Computed values

According to r²SCAN+D4, orpiment (diarsenic trisulfide) has a step in the vacuum level across a free layer of 0.00 eV.